Calculated properties

We ran DFT (r2SCAN) on Zn₂CuPd in Fm-3m and found that its width of the hyperbolic energy window is 0.00 eV, its CIELAB chroma is 32, its lightness in CIE L*a*b* colour space is 93, its a* (+ red, − green) is 0.00, its b* is 32 and its lowest plasma energy ħω_p over all polarisations is 9.17 eV.

We ran DFT (r2SCAN) on HgPd₆Te₂ in I4mm and found that its width of the hyperbolic energy window is 0.00 eV, its CIELAB chroma is 3, its lightness in CIE L*a*b* colour space is 82, its a* (+ red, − green) is 2, its b* is 1 and its lowest plasma energy ħω_p over all polarisations is 2.18 eV.

We ran DFT (r2SCAN) on PtLu₂ in Pnma and found that its width of the hyperbolic energy window is 0.00 eV, its CIELAB chroma is 6, its lightness in CIE L*a*b* colour space is 76, its a* (+ red, − green) is -3, its b* is 5 and its lowest plasma energy ħω_p over all polarisations is 1.75 eV.

When L12 Pt₃Zr in Pm-3m is calculated with DFT (r2SCAN), the width of the hyperbolic energy window is 0.00 eV, the CIELAB chroma is 4, the lightness in CIE L*a*b* colour space is 80, the a* (+ red, − green) is 3, the b* is -3 and the lowest plasma energy ħω_p over all polarisations is 2.35 eV.

We ran DFT (r2SCAN) on LiHg2In2 in Immm and found that its width of the hyperbolic energy window is 0.00 eV, its CIELAB chroma is 1, its lightness in CIE L*a*b* colour space is 93, its a* (+ red, − green) is -1, its b* is 0.00 and its lowest plasma energy ħω_p over all polarisations is 7.10 eV.

When ZnPdMg in Pnma is calculated with DFT (r2SCAN), the width of the hyperbolic energy window is 0.00 eV, the CIELAB chroma is 8, the lightness in CIE L*a*b* colour space is 87, the a* (+ red, − green) is -1, the b* is 8 and the lowest plasma energy ħω_p over all polarisations is 4.72 eV.

We ran DFT (r2SCAN) on Heusler ZnNi₂Ge and found that its width of the hyperbolic energy window is 0.00 eV, its CIELAB chroma is 8, its lightness in CIE L*a*b* colour space is 71, its a* (+ red, − green) is -5, its b* is -6 and its lowest plasma energy ħω_p over all polarisations is 6.96 eV.

We ran r²SCAN+rVV10 on Th₂BaSe₄S₂ in Immm and found that its width of the hyperbolic energy window is 1.86 eV, its CIELAB chroma is 14, its lightness in CIE L*a*b* colour space is 64, its a* (+ red, − green) is 4, its b* is 13 and its lowest plasma energy ħω_p over all polarisations is 0.90 eV.

When Ag₂BaGe₂ in I4/mmm is calculated with DFT (r2SCAN), the width of the hyperbolic energy window is 0.00 eV, the CIELAB chroma is 1, the lightness in CIE L*a*b* colour space is 71, the a* (+ red, − green) is -1, the b* is 0.00 and the lowest plasma energy ħω_p over all polarisations is 4.63 eV.

When AuLiGe in F-43m is calculated with DFT (r2SCAN), the width of the hyperbolic energy window is 0.00 eV, the CIELAB chroma is 8, the lightness in CIE L*a*b* colour space is 93, the a* (+ red, − green) is -2, the b* is 8 and the lowest plasma energy ħω_p over all polarisations is 7.40 eV.

When Al₂Zn₂Sr in I4/mmm is calculated with DFT (r2SCAN), the width of the hyperbolic energy window is 0.00 eV, the CIELAB chroma is 2, the lightness in CIE L*a*b* colour space is 80, the a* (+ red, − green) is -2, the b* is -1 and the lowest plasma energy ħω_p over all polarisations is 5.60 eV.

We ran DFT (r2SCAN) on Sn₂In₂Pd in P4bm and found that its width of the hyperbolic energy window is 0.00 eV, its CIELAB chroma is 1, its lightness in CIE L*a*b* colour space is 89, its a* (+ red, − green) is 0.00, its b* is 0.00 and its lowest plasma energy ħω_p over all polarisations is 5.09 eV.

When Mg₂BaSi₂ in I4/mmm is calculated with DFT (r2SCAN), the width of the hyperbolic energy window is 0.00 eV, the CIELAB chroma is 1, the lightness in CIE L*a*b* colour space is 74, the a* (+ red, − green) is 1, the b* is -1 and the lowest plasma energy ħω_p over all polarisations is 1.69 eV.

When TiCuS₂ in R3m is calculated with r²SCAN+rVV10, the width of the hyperbolic energy window is 0.21 eV, the CIELAB chroma is 9, the lightness in CIE L*a*b* colour space is 62, the a* (+ red, − green) is 9, the b* is 2 and the lowest plasma energy ħω_p over all polarisations is 2.27 eV.

We ran DFT (r2SCAN) on InLi₂Ge in Fm-3m and found that its width of the hyperbolic energy window is 0.00 eV, its CIELAB chroma is 1, its lightness in CIE L*a*b* colour space is 94, its a* (+ red, − green) is -1, its b* is 1 and its lowest plasma energy ħω_p over all polarisations is 7.37 eV.

When Cd₂Hg in I4/mmm is calculated with DFT (r2SCAN), the width of the hyperbolic energy window is 0.00 eV, the CIELAB chroma is 5, the lightness in CIE L*a*b* colour space is 91, the a* (+ red, − green) is 0.00, the b* is -4 and the lowest plasma energy ħω_p over all polarisations is 7.95 eV.

We ran DFT (r2SCAN) on AgSn6As2P in R-3m and found that its width of the hyperbolic energy window is 0.00 eV, its CIELAB chroma is 1, its lightness in CIE L*a*b* colour space is 91, its a* (+ red, − green) is 0.00, its b* is 1 and its lowest plasma energy ħω_p over all polarisations is 5.94 eV.

When AlPtY in P-62m is calculated with DFT (r2SCAN), the width of the hyperbolic energy window is 0.00 eV, the CIELAB chroma is 4, the lightness in CIE L*a*b* colour space is 75, the a* (+ red, − green) is -3, the b* is 2 and the lowest plasma energy ħω_p over all polarisations is 2.92 eV.

When Mg4Pt5ZnGe5 in I-4 is calculated with DFT (r2SCAN), the width of the hyperbolic energy window is 0.00 eV, the CIELAB chroma is 38, the lightness in CIE L*a*b* colour space is 89, the a* (+ red, − green) is -6, the b* is 37 and the lowest plasma energy ħω_p over all polarisations is 6.19 eV.

When InAuMg₂ in F-43m is calculated with DFT (r2SCAN), the width of the hyperbolic energy window is 0.00 eV, the CIELAB chroma is 0.00, the lightness in CIE L*a*b* colour space is 91, the a* (+ red, − green) is 0.00, the b* is 0.00 and the lowest plasma energy ħω_p over all polarisations is 6.48 eV.

We ran DFT (r2SCAN) on Th₃CSb in Cmcm and found that its width of the hyperbolic energy window is 0.00 eV, its CIELAB chroma is 7, its lightness in CIE L*a*b* colour space is 76, its a* (+ red, − green) is 3, its b* is 7 and its lowest plasma energy ħω_p over all polarisations is 2.16 eV.

When Sn₄Ca in I4/m is calculated with DFT (r2SCAN), the width of the hyperbolic energy window is 0.00 eV, the CIELAB chroma is 3, the lightness in CIE L*a*b* colour space is 89, the a* (+ red, − green) is 0.00, the b* is -2 and the lowest plasma energy ħω_p over all polarisations is 4.43 eV.

We ran r²SCAN+rVV10 on 1T-RhTe₂ and found that its width of the hyperbolic energy window is 0.00 eV, its CIELAB chroma is 1, its lightness in CIE L*a*b* colour space is 79, its a* (+ red, − green) is -1, its b* is -1 and its lowest plasma energy ħω_p over all polarisations is 4.31 eV.

We ran DFT (r2SCAN) on SnZnPt in F-43m and found that its width of the hyperbolic energy window is 0.00 eV, its CIELAB chroma is 39, its lightness in CIE L*a*b* colour space is 88, its a* (+ red, − green) is -1, its b* is 39 and its lowest plasma energy ħω_p over all polarisations is 8.10 eV.

When NiNaSe in P4/nmm is calculated with DFT (r2SCAN), the width of the hyperbolic energy window is 0.00 eV, the CIELAB chroma is 10, the lightness in CIE L*a*b* colour space is 59, the a* (+ red, − green) is -2, the b* is 9 and the solar absorptance αs (flat surface) is 70 %.

When Al₃Ga₂Pd₃Si in Imm2 is calculated with DFT (r2SCAN), the width of the hyperbolic energy window is 0.00 eV, the CIELAB chroma is 37, the lightness in CIE L*a*b* colour space is 85, the a* (+ red, − green) is 6, the b* is 37 and the lowest plasma energy ħω_p over all polarisations is 6.88 eV.

When Zn₂Ca in P6/mmm is calculated with DFT (r2SCAN), the width of the hyperbolic energy window is 0.00 eV, the CIELAB chroma is 3, the lightness in CIE L*a*b* colour space is 86, the a* (+ red, − green) is 3, the b* is 0.00 and the lowest plasma energy ħω_p over all polarisations is 6.56 eV.

We ran DFT (r2SCAN) on Pt₂LuSrP₂ in P-3m1 and found that its width of the hyperbolic energy window is 0.50 eV, its CIELAB chroma is 12, its lightness in CIE L*a*b* colour space is 72, its a* (+ red, − green) is 2, its b* is 12 and its lowest plasma energy ħω_p over all polarisations is 0.51 eV.

We ran r²SCAN+rVV10 on Sn₂In₂Hg in P2₁/m and found that its width of the hyperbolic energy window is 0.00 eV, its CIELAB chroma is 1, its lightness in CIE L*a*b* colour space is 93, its a* (+ red, − green) is 0.00, its b* is 1 and its lowest plasma energy ħω_p over all polarisations is 5.10 eV.

We ran DFT (r2SCAN) on SnGa₃Ba in I4mm and found that its width of the hyperbolic energy window is 0.00 eV, its CIELAB chroma is 3, its lightness in CIE L*a*b* colour space is 81, its a* (+ red, − green) is 1, its b* is -3 and its lowest plasma energy ħω_p over all polarisations is 1.98 eV.

We ran DFT (r2SCAN) on Cu₂ThSi₂ in I4/mmm and found that its width of the hyperbolic energy window is 0.00 eV, its CIELAB chroma is 2, its lightness in CIE L*a*b* colour space is 77, its a* (+ red, − green) is -1, its b* is -2 and its lowest plasma energy ħω_p over all polarisations is 3.16 eV.

We ran DFT (r2SCAN) on GaMg₂ in Pnma and found that its width of the hyperbolic energy window is 0.00 eV, its CIELAB chroma is 2, its lightness in CIE L*a*b* colour space is 90, its a* (+ red, − green) is -1, its b* is -2 and its lowest plasma energy ħω_p over all polarisations is 5.39 eV.